Task: estimate the r2SCAN result for a (111)-oriented surface of A15 Cr$_3$Si (top layer Si, then 3 Cr and, on the other side, top layer 3 Cr, then Si).
Answer: mean E$_{surf}$ 2.49 J/m^2 and directionally averaged mean tensile surface stress f -1.2 N/m

Q: What does r2SCAN+rVV10 with HSE06 band edges give for an antimony-for-tin substitution in monoclinic Zn$_2$Sn$_2$As$_3$P (space group C2) (under the most favorable growth conditions for the defect)?
A: The E$_f$(q = +1, E$_F$ = E$_{VBM}$) is 0.43 eV, the E$_f$(q = 0, E$_F$ = E$_{VBM}$) is 1.35 eV and the E$_f$(q = -1, E$_F$ = E$_{VBM}$) is 2.63 eV.

Q: What does r2SCAN give for Ba2Au3As (space group Fmmm)?
A: The bare conduction-electron plasma energy E$_p$ is 2.77 eV, the minimum Drude plasma frequency over polarization directions is 1.13 eV, the lowest-energy plasmon is 10.46 eV, the solar energy absorption of an opaque layer is 55 %, the daylight transmittance of a 10 nm film is 40 % and the width of the energy range where the principal components of Re ε differ in sign is 0.00 eV.

Q: What does r2SCAN give for orthorhombic Hf$_2$ZrAlN (space group Cmcm)?
A: The formation energy from the elements is -1.06 eV atom⁻¹.

Q: What does r2SCAN+rVV10 with HSE06 band edges give for a missing zinc atom in defect chalcopyrite ZnAl$_2$Te$_4$ (remark: further charges may be stable)?
A: The ZPL position for electron capture by a center of charge -1 is 1.47 eV, the Franck–Condon shift for electron capture at charge -1 is 0.23 eV, the average phonon energy ⟨ħω⟩ for electron trapping at a defect of charge -1 is 26 meV, the lower bound on the electron–phonon coupling strength (Huang–Rhys S) for electron capture at defect charge -1 is 8.7, the classical NMP barrier (e⁻ capture, initial charge state -1) is 1.66 eV and the E$_{em}$ (radiative e⁻ capture, initial charge -1) is 1.24 eV.

Q: What does r2SCAN+U+rVV10 give for RbBaFe2Br8 (space group P-1)?
A: The size of the Ba NMR quadrupolar coupling C$_Q$ is 32.5 MHz, the highest nuclear quadrupole resonance frequency of barium is 17.2 MHz, the electric field gradient V$_{zz}$ at Fe is 9.80 ×10²¹ V/m² and the Fe quadrupolar asymmetry parameter η$_Q$ is 0.29.

Task: estimate the r2SCAN result for tetragonal TaNi$_5$Cu$_2$ (space group I4/mmm).
Answer: L* 83, colour parameter a* 2, b* value 2 and chroma (C*$_{ab}$) 2

Q: What does r2SCAN give for hexagonal Nb$_3$Se$_3$S (space group P6$_3$/m)?
A: The (ρλ)_max (worst transport axis) is 129 ×10⁻¹⁶ Ω m².